Computed values

[DD-RSH-CAM] strontium tin oxide [Imma], hydrogen interstitial defect (remark: The perfect crystal gains by a distortion that a defect or a carrier set off in another calculation, so it is probably unstable at 0 K, and these numbers are for the undistorted form): (+1/0) thermodynamic transition level above the valence band edge = 4.79 eV, (+1/0) thermodynamic transition level below the conduction band edge = 0.02 eV
[r2SCAN+rVV10] film of cubic CoSi(110) on rhombohedral GeTe(11-20): d_min (film–substrate) = 2.37 Å, interface dipole (ID) = 0.0853 eV